MnNi6Ga [P-6m2]; GGA-PBEsol; cell volume V 87.07 Å³; number of formula units Z 1